Calculated properties

MgLa3N (Pmmm, no. 47), -3% biaxial strain parallel to (010) by HSE06 -> volume 27 Å³ per atom
FePtNi10 (C2/m, no. 12), uniaxial [010] strain of -0.8% by SevenNet-0 (machine-learned potential) -> lowest optical phonon at the zone centre (negative if imaginary) 90.88 cm⁻¹
In4SnSe4 (Pa-3, no. 205) by r²SCAN+rVV10 shifted to the HSE06 gap -> refractive index at long wavelengths 2.96, electronic permittivity 8.78, refractive index at 589 nm 3.46, onset of direct absorption at 1 per μm 1.75 eV, calculated onset above band gap 0.03 eV, onset of direct absorption at 10 per μm 2.54 eV
CsTlSO4 (Cmcm) by r²SCAN -> volume 20 Å³ per atom
amorphous SiYOx (Si:Y = 62:38) by r²SCAN (remark: a learned potential made the glass) -> static dielectric constant 8.674
Ag4AuO4 (I4/m, no. 87) by r²SCAN -> width of hyperbolic range 0.09 eV, mean interband ε2 from 800 to 2500 nm 2.9
YTaFe (P4/nmm, no. 129) by r²SCAN -> net magnetic moment 0.0 μB per atom
C22H14N2 (P-1) by r²SCAN+rVV10 shifted to the HSE06 gap -> refractive index at 589 nm (at 17° from b) 1.56, refractive index at 589 nm (at 40° from a) 1.83, refractive index at 589 nm (at 51° from a) 2.51
BeSnAsP (Cc, no. 9) by r²SCAN+rVV10 -> bulk modulus 75 GPa
NbV3W (C2/m, no. 12) by r²SCAN -> hydrostatic bulk modulus 165 GPa
Fe2Pd (Fd-3m, no. 227) by r²SCAN -> site moments (Fe) 2.91 μB, site moments (Pd) 0.35 μB
CePaAsN2 (I4mm, no. 107) by r²SCAN shifted to the HSE06 gap -> refractive index at long wavelengths 4.31, electronic permittivity 18.5, refractive index at 589 nm 3.45, birefringence at long wavelengths 0.481, birefringence at 589 nm 0.335, onset of direct absorption at 1 per μm 0.83 eV